[r²SCAN+rVV10] C13H11NO4 in P-1: elastic stiffness constant C24 = 2.8 GPa, elastic stiffness constant C25 = -2.3 GPa, elastic stiffness constant C26 = -2.4 GPa, elastic stiffness constant C34 = -2.0 GPa, elastic stiffness constant C35 = 6.6 GPa, elastic stiffness constant C36 = -2.2 GPa
[r²SCAN+U] Ba2AlWO6 in I4/mmm: elastic stiffness constant C11 = 330 GPa, elastic stiffness constant C12 = 79.1 GPa, elastic stiffness constant C13 = 125 GPa, elastic stiffness constant C33 = 256 GPa, elastic stiffness constant C44 = 101 GPa, elastic stiffness constant C66 = 68.3 GPa
[r²SCAN] Ta4Cr9 in R-3m: elastic stiffness constant C11 = 350 GPa, elastic stiffness constant C12 = 161 GPa, elastic stiffness constant C13 = 144 GPa, elastic stiffness constant C33 = 391 GPa, elastic stiffness constant C44 = 80.8 GPa, elastic stiffness constant C14 = 1.8 GPa
[r²SCAN] RhNb3(PO4)6 in R3: elastic stiffness constant C15 = 1.1 GPa
[r²SCAN+rVV10] La6Sb2Te3S in C2/m: elastic stiffness constant C11 = 139 GPa, elastic stiffness constant C12 = 18.8 GPa, elastic stiffness constant C13 = 24.4 GPa, elastic stiffness constant C22 = 104 GPa, elastic stiffness constant C23 = 61.7 GPa, elastic stiffness constant C33 = 97.0 GPa
[r²SCAN] ordered Ga0.625Al0.375 in C2/m: elastic stiffness constant C44 = 11.1 GPa, elastic stiffness constant C55 = 10.6 GPa, elastic stiffness constant C66 = 12.0 GPa, elastic stiffness constant C15 = -1.2 GPa, elastic stiffness constant C25 = -3.2 GPa, elastic stiffness constant C35 = 5.7 GPa
[r²SCAN] WCrFe in Imma: elastic stiffness constant C11 = 418 GPa, elastic stiffness constant C12 = 132 GPa, elastic stiffness constant C13 = 171 GPa, elastic stiffness constant C22 = 402 GPa, elastic stiffness constant C23 = 161 GPa, elastic stiffness constant C33 = 331 GPa
[r²SCAN+U] CsCeMnO3 in Cmcm: elastic stiffness constant C44 = 2.1 GPa, elastic stiffness constant C55 = 48.7 GPa, elastic stiffness constant C66 = 11.4 GPa
[r²SCAN] CoNi5 in Cmmm: elastic stiffness constant C11 = 298 GPa, elastic stiffness constant C12 = 181 GPa, elastic stiffness constant C13 = 172 GPa, elastic stiffness constant C22 = 295 GPa, elastic stiffness constant C23 = 187 GPa, elastic stiffness constant C33 = 292 GPa
[r²SCAN] NiMnTe3 in R-3: elastic stiffness constant C11 = 91.0 GPa, elastic stiffness constant C12 = 34.9 GPa, elastic stiffness constant C13 = 40.9 GPa, elastic stiffness constant C33 = 55.4 GPa, elastic stiffness constant C44 = 20.2 GPa, elastic stiffness constant C14 = -2.0 GPa
[r²SCAN] La4Ge3 in I-43d: elastic stiffness constant C11 = 102 GPa, elastic stiffness constant C12 = 26.7 GPa, elastic stiffness constant C44 = 26.3 GPa
[r²SCAN] Dy3CuSiS7 in P63: elastic stiffness constant C11 = 139 GPa, elastic stiffness constant C12 = 44.2 GPa, elastic stiffness constant C13 = 56.8 GPa, elastic stiffness constant C33 = 95.5 GPa, elastic stiffness constant C44 = 41.5 GPa
[r²SCAN+rVV10] La4AuPS2 in P2/m: elastic stiffness constant C11 = 113 GPa, elastic stiffness constant C12 = 51.5 GPa, elastic stiffness constant C13 = 64.1 GPa, elastic stiffness constant C22 = 116 GPa, elastic stiffness constant C23 = 62.3 GPa, elastic stiffness constant C33 = 106 GPa
[r²SCAN] Sr8CoMn2N8 in C2/m: elastic stiffness constant C44 = 35.6 GPa, elastic stiffness constant C55 = 29.4 GPa, elastic stiffness constant C66 = 35.7 GPa, elastic stiffness constant C15 = 12.2 GPa, elastic stiffness constant C25 = -3.6 GPa, elastic stiffness constant C35 = 4.7 GPa
[r²SCAN] La2SiO4(CO3) in P-1: elastic stiffness constant C44 = 40.9 GPa, elastic stiffness constant C55 = 46.2 GPa, elastic stiffness constant C66 = 39.2 GPa, elastic stiffness constant C14 = 3.8 GPa, elastic stiffness constant C15 = -3.5 GPa, elastic stiffness constant C16 = -9.8 GPa
[r²SCAN] Ni6RhPd in P4/mmm: elastic stiffness constant C11 = 298 GPa, elastic stiffness constant C12 = 169 GPa, elastic stiffness constant C13 = 170 GPa, elastic stiffness constant C33 = 299 GPa, elastic stiffness constant C44 = 133 GPa, elastic stiffness constant C66 = 135 GPa
[r²SCAN] Ba2Ag2ZnO2Se2 in I4/mmm: elastic stiffness constant C11 = 119 GPa, elastic stiffness constant C12 = 70.5 GPa, elastic stiffness constant C13 = 46.0 GPa, elastic stiffness constant C33 = 78.4 GPa, elastic stiffness constant C44 = 37.7 GPa, elastic stiffness constant C66 = 54.4 GPa
[r²SCAN] Sc2GeSe in Pmmn: elastic stiffness constant C44 = 42.5 GPa, elastic stiffness constant C55 = 69.9 GPa, elastic stiffness constant C66 = 41.1 GPa
[r²SCAN] Ni2HfSi in P63/mmc: elastic stiffness constant C11 = 351 GPa, elastic stiffness constant C12 = 149 GPa, elastic stiffness constant C13 = 116 GPa, elastic stiffness constant C33 = 316 GPa, elastic stiffness constant C44 = 103 GPa
[r²SCAN] ordered IrGa0.5Al1.5 in Pmc21: elastic stiffness constant C11 = 286 GPa, elastic stiffness constant C12 = 158 GPa, elastic stiffness constant C13 = 146 GPa, elastic stiffness constant C22 = 283 GPa, elastic stiffness constant C23 = 98.4 GPa, elastic stiffness constant C33 = 213 GPa
[r²SCAN+U] RbCoF4 in P-1: elastic stiffness constant C11 = 57.7 GPa, elastic stiffness constant C12 = 16.9 GPa, elastic stiffness constant C13 = 25.0 GPa, elastic stiffness constant C22 = 36.9 GPa, elastic stiffness constant C23 = 21.0 GPa, elastic stiffness constant C33 = 27.0 GPa
[r²SCAN] Ag2MgF8 in P21/c: elastic stiffness constant C44 = 18.5 GPa, elastic stiffness constant C55 = 41.0 GPa, elastic stiffness constant C66 = 6.4 GPa, elastic stiffness constant C15 = -0.8 GPa, elastic stiffness constant C25 = -1.0 GPa, elastic stiffness constant C35 = 15.1 GPa
[r²SCAN] Eu2SiO3Cl2 in I4/m: elastic stiffness constant C11 = 126 GPa, elastic stiffness constant C12 = 52.6 GPa, elastic stiffness constant C13 = 34.6 GPa, elastic stiffness constant C33 = 93.1 GPa, elastic stiffness constant C44 = 15.9 GPa, elastic stiffness constant C66 = 26.1 GPa
[r²SCAN+rVV10] tin(II) oxalate in C2/c: elastic stiffness constant C44 = 21.0 GPa, elastic stiffness constant C55 = 19.2 GPa, elastic stiffness constant C66 = 5.0 GPa, elastic stiffness constant C15 = 5.5 GPa, elastic stiffness constant C25 = 7.6 GPa, elastic stiffness constant C35 = 3.0 GPa